With r2SCAN+rVV10, we obtain for Bi2O2(CN2) (Cmce, orthorhombic) a unit-cell volume of 383.3 Å³ and a number of atoms in the cell of 28.
With PET-MAD-S 1.6 (machine-learned potential), we obtain for LiNbS3 (R3c, rhombohedral) a unit-cell volume (hexagonal axes) of 581.0 Å³ and a number of atoms in the cell of 30.
With r2SCAN+D4, we obtain for L12 ScPt3 (Pm-3m, cubic) a unit-cell volume (Z = 1) of 62.40 Å³.
Calculations on PbGe2SeTe2 (P3m1) with vdW-DF2 yield a unit-cell volume (Z = 1) of 203.3 Å³ and a volume per atom of 33.88 Å³.
With PET-MAD-S 1.6+D3(BJ) (machine-learned potential), we obtain for Ba4AsSe2Cl (P2/m, monoclinic) a unit-cell volume (Z = 1) of 286.5 Å³.
Calculations on TaZn2Ga4 (I4/mmm, tetragonal) with DFT (r2SCAN) yield a unit-cell volume of 233.9 Å³, a number of atoms in the cell of 14 and a volume per atom of 16.71 Å³.
Calculations on γ-aluminum trihydride with hybrid DFT (HSE06) yield a unit-cell volume (24 atoms) of 228.5 Å³.
Calculations on mercury(II) selenide (P42/mnm, tetragonal) with Stillinger-Weber (force field) yield a unit-cell volume (Z = 4) of 242.4 Å³.
With DFT (r2SCAN), we obtain for CsSnO2F (P4/mmm, tetragonal) a unit-cell volume (5 atoms) of 76.70 Å³.
Calculations on Sr4BaO5 (I4/mmm, tetragonal) with DFT (r2SCAN) yield a unit-cell volume (20 atoms) of 361.6 Å³ and a volume per atom of 18.08 Å³.
Calculations on LiTaOsSn (F-43m, cubic) with DFT-LDA yield a unit-cell volume (Z = 4) of 243.2 Å³ and a volume per atom of 15.20 Å³.
Calculations on Ag3AuAl4O8 (Imm2, orthorhombic) with DFT (r2SCAN) yield a unit-cell volume of 353.0 Å³ and a number of atoms in the cell of 32.
With DFT (r2SCAN), we obtain for thorium dinitride (C2/c, monoclinic) a unit-cell volume (Z = 4) of 171.8 Å³ and a volume per atom of 14.32 Å³.
With DFT (PBEsol), we obtain for B2PAs (P-4m2, tetragonal) a unit-cell volume of 50.02 Å³, a number of formula units Z of 1 and a volume per atom of 12.51 Å³.
Calculations on Y3BiO7 (Cmcm, orthorhombic) with r2SCANh yield a unit-cell volume (Z = 4) of 603.2 Å³.
Calculations on Ta6HfRu (Cmmm) with MACE-MPA-0 (machine-learned potential) yield a unit-cell volume (Z = 2) of 287.2 Å³.
Calculations on Ti3Mn (Fm-3m, cubic) with DFT (r2SCAN) yield a unit-cell volume of 264.2 Å³, a number of formula units Z of 4 and a volume per atom of 16.51 Å³.
With GFN1-xTB (tight binding), we obtain for V5PtC2 (Immm, orthorhombic) (remark: doubtful: it relaxed to a cell whose proportions differ from the given one's by over 8%) a unit-cell volume of 182.2 Å³ and a number of atoms in the cell of 16.
Calculations on PbAl2B2O7 (R32) with DFT (PBEsol) yield a unit-cell volume (hexagonal axes) of 510.1 Å³ and a number of atoms in the cell of 36.
With DFT-LDA, we obtain for K4SeSO6 (P3m1, trigonal) a unit-cell volume (Z = 1) of 203.6 Å³.
With PET-OMat-S (machine-learned potential), we obtain for MnFe3Sn4 (R3, rhombohedral) a unit-cell volume (hexagonal axes) of 402.3 Å³ and a number of atoms in the cell of 24.
With vdW-DF-cx, we obtain for BaPb2Cl6 (P-62m, hexagonal) a unit-cell volume of 235.6 Å³ and a number of atoms in the cell of 9.
With PW91, we obtain for zinc-blende SiGe (F-43m) a unit-cell volume of 175.2 Å³ and a number of atoms in the cell of 8.
With DFT (PBEsol), we obtain for In2Al10P4Bi3As5 (P1) a unit-cell volume (Z = 1) of 594.5 Å³.